Simulation summary

Task: estimate the r2SCAN+U result for LiNi3O6 (R3).
Answer: unit-cell volume (hexagonal axes, 30 atoms) 260.7 Å³ and volume per atom 8.690 Å³